Simulation summary

Q: What does DFT-r2SCAN give for ScMn2Pd9 in P4/mmm?
A: The calculated E_g is 0.00 eV.

Q: What does DFT-HSE06 give for Cs4GeO4 in P-1?
A: The calculated E_g is 3.72 eV.

Task: estimate the DFT-HSE06 result for 4H-ZnS (uniaxial [11-20] strain of +1.2%).
Answer: calculated E_g 3.39 eV
Experimentally, unstrained ZnS (4H, P63mc) has a band gap of 3.85 eV.

Task: estimate the DFT-r2SCAN result for Co6Mn5Mo in Immm.
Answer: calculated E_g 0.00 eV

Q: What does DFT-HSE06 give for La5KC2Cl10 in P2_1/c?
A: The calculated E_g is 2.85 eV.

Q: What does DFT-HSE06 give for RuMnYC2 in I-4m2?
A: The calculated E_g is 0.00 eV.

Q: What does DFT-HSE06 give for HgMg3Te4 in P-43m?
A: The calculated E_g is 1.98 eV.

Q: What does DFT-HSE06 give for AlInBa2Te5 in Cmc2_1?
A: The calculated E_g is 1.36 eV.

Task: estimate the DFT-HSE06 result for IrHf2N2 in I4/mmm.
Answer: calculated E_g 0.00 eV

Q: What does DFT-HSE06 give for Rb4IO6 in R-3c?
A: The calculated E_g is 0.80 eV.

Q: What does DFT-HSE06 give for SrCa3Al16O28 in P2?
A: The calculated E_g is 5.68 eV.

Q: What does DFT-HSE06 give for CuZr3P8O28 in P1?
A: The calculated E_g is 0.77 eV.